Simulation summary

* hexagonal Hf₂GeAs (P6₃/mmc), Oᵢ center: r2SCAN binding energy of a single interstitial O atom 2.40 eV, lattice volume expansion due to a single oxygen interstitial 8.2 Å^3, total magnetic moment of the cell with one extra O atom relative to the pristine cell 0.00 μ_B